Computed values

Crystal	Space group	Theory	Result
K2Sc2USe6	C2/m	r2SCAN+rVV10	electrons per atom (filled shells, Se 4p) 4.7; band centre from the valence band top (filled shells, Se 4p) -2.48 eV
MnSn3Br6Cl2	C2/m	r2SCAN+U+rVV10	electrons per atom (filled shells, Mn 3d) 5.2; band centre from the valence band top (filled shells, Mn 3d) -3.98 eV; electrons per atom (filled shells, Sn 5s) 2.0; band centre from the valence band top (filled shells, Sn 5s) -5.16 eV; electrons per atom (filled shells, Sn 5p) 1.4; electrons per atom (filled shells, Br 4p) 5.4
NaBa4Sb3O	I4/mcm	r2SCAN+rVV10	electrons per atom (filled shells, Ba 5p) 5.9; band centre from the valence band top (filled shells, Ba 5p) -13.29 eV; electrons per atom (filled shells, Sb 5s) 1.8; band centre from the valence band top (filled shells, Sb 5s) -8.26 eV; electrons per atom (filled shells, Sb 5p) 4.5; band centre from the valence band top (filled shells, Sb 5p) -1.39 eV
CaWO4	P21/c	r2SCAN meta-GGA	electrons per atom (filled shells, W 5d) 3.0; band centre from the valence band top (filled shells, W 5d) -4.09 eV; electrons per atom (filled shells, O 2p) 5.0; band centre from the valence band top (filled shells, O 2p) -2.17 eV
Hg4CdF12	I4/mmm	r2SCAN meta-GGA	electrons per atom (filled shells, Hg 5d) 9.7; band centre from the Fermi level (filled shells, Hg 5d) -4.55 eV; electrons per atom (filled shells, Cd 4d) 10; band centre from the Fermi level (filled shells, Cd 4d) -5.74 eV; electrons per atom (filled shells, F 2p) 5.7; band centre from the Fermi level (filled shells, F 2p) -2.70 eV
Cd3IO6	R-3	r2SCAN meta-GGA	electrons per atom (filled shells, Cd 4d) 9.9; band centre from the valence band top (filled shells, Cd 4d) -7.60 eV; electrons per atom (filled shells, I 5p) 1.8; band centre from the valence band top (filled shells, I 5p) -7.06 eV; electrons per atom (filled shells, O 2p) 5.1; band centre from the valence band top (filled shells, O 2p) -3.63 eV
Sc5Zr2	C2/c	r2SCAN meta-GGA	electrons per atom (filled shells, Sc 3d) 1.8; band centre from the Fermi level (filled shells, Sc 3d) -0.90 eV; electrons per atom (filled shells, Zr 4d) 3.3; band centre from the Fermi level (filled shells, Zr 4d) -1.01 eV
CuMnRhO6	C2/c	r2SCAN+U	electrons per atom (filled shells, O 2p) 4.8; band centre from the valence band top (filled shells, O 2p) -3.33 eV
C12H2F8N2S4	P2_1/c	r2SCAN+rVV10	electrons per atom (filled shells, S 3p) 3.8; band centre from the valence band top (filled shells, S 3p) -3.03 eV; electrons per atom (filled shells, F 2p) 5.2; band centre from the valence band top (filled shells, F 2p) -6.50 eV
In10GaSn4	I4/m	r2SCAN meta-GGA	electrons per atom (filled shells, Ga 4p) 2.2; band centre from the Fermi level (filled shells, Ga 4p) -3.53 eV; electrons per atom (filled shells, Sn 5s) 1.4; band centre from the Fermi level (filled shells, Sn 5s) -7.23 eV; electrons per atom (filled shells, Sn 5p) 2.7; band centre from the Fermi level (filled shells, Sn 5p) -3.17 eV
Tl2Co3F8	C2/m	r2SCAN+U+rVV10	electrons per atom (filled shells, F 2p) 5.7; band centre from the valence band top (filled shells, F 2p) -4.20 eV
KTe2O6	C2/m	r2SCAN meta-GGA	electrons per atom (filled shells, K 3p) 6.0; band centre from the valence band top (filled shells, K 3p) -11.78 eV; electrons per atom (filled shells, Te 5s) 0.9; band centre from the valence band top (filled shells, Te 5s) -9.82 eV; electrons per atom (filled shells, Te 5p) 1.4; band centre from the valence band top (filled shells, Te 5p) -6.03 eV
Ag2AlSnSe4	I-4	r2SCAN+rVV10	electrons per atom (filled shells, Se 4p) 4.7; band centre from the Fermi level (filled shells, Se 4p) -3.72 eV
MoCrB	Pmma	r2SCAN meta-GGA	electrons per atom (filled shells, Mo 4d) 5.1; band centre from the Fermi level (filled shells, Mo 4d) -3.44 eV; electrons per atom (filled shells, Cr 3d) 5.1; band centre from the Fermi level (filled shells, Cr 3d) -2.34 eV; electrons per atom (filled shells, B 2p) 2.5; band centre from the Fermi level (filled shells, B 2p) -4.29 eV
TlBaCu2Cl6	C2/c	r2SCAN+U+rVV10	electrons per atom (filled shells, Tl 6s) 2.0; band centre from the Fermi level (filled shells, Tl 6s) -3.66 eV; electrons per atom (filled shells, Tl 6p) 0.8; electrons per atom (filled shells, Ba 5p) 6.0; band centre from the Fermi level (filled shells, Ba 5p) -12.21 eV; electrons per atom (filled shells, Cu 3d) 9.6
Hf6Ni2S	C2/m	r2SCAN meta-GGA	electrons per atom (filled shells, Hf 5d) 3.1; band centre from the Fermi level (filled shells, Hf 5d) -2.08 eV; electrons per atom (filled shells, Ni 3d) 8.8; band centre from the Fermi level (filled shells, Ni 3d) -2.64 eV; electrons per atom (filled shells, S 3p) 4.4; band centre from the Fermi level (filled shells, S 3p) -6.27 eV